Q: What does DFT-r2SCAN give for Be4RuMn in #216?
A: The net moment is 3.05 μB/formula unit.

Q: What does DFT (LDA) give for hexagonal FeGe in #191 (remark: other calculations of this phase find no net moment)?
A: The net moment is 1.30 μB/formula unit.

Q: What does r²SCAN+rVV10 give for C8H8O14P2Sn4 in #14?
A: The net moment is 0.00 μB/formula unit.

Q: What does r²SCAN+rVV10 give for NH4Mo6S12·3NH3 in #1?
A: The net moment is 0.00 μB/formula unit.